DFT results

r2SCAN predicts that Nb6Cu7 in R-3m has a unit cell volume (hexagonal axes) of 561.5 Å³ and a number of formula units Z of 3.
PET-OMAD-S+D3(BJ) (machine-learned potential) gives Sc2InAlN4 in Pm a unit-cell volume of 104.6 Å³, a number of formula units Z of 1 and a volume per atom of 13.07 Å³.
PET-OMat-S (machine-learned potential) gives CrCo4Ga3 in P4/mmm a unit cell volume of 95.20 Å³ and a number of formula units Z of 1.
r2SCAN predicts that Sr2In2Sn in C2/m has a cell volume V of 671.6 Å³ and a number of atoms in the cell of 20.
HSE06 predicts that BaGa2GeO6 in R-3 has a unit-cell volume (hexagonal axes) of 413.7 Å³, a number of formula units Z of 3 and a volume per atom of 13.79 Å³.
PBEsol gives Ba2SrS3 in Immm a unit cell volume of 360.4 Å³ and a number of atoms in the cell of 12.
PBEsol predicts that Zr4RhMn in I422 has a unit cell volume (12 atoms) of 227.4 Å³ and a volume per atom of 18.95 Å³.
PET-OMat-S (machine-learned potential) predicts that B3 magnesium monosulfide has a cell volume V (Z = 4) of 184.8 Å³.